Computed values

formula, symmetry, theory, "ε″ (interband, 3 eV)", "ε″ (interband, 5 eV)"
NbNi9Ga2, P4/mmm, r²SCAN, 16, 7.3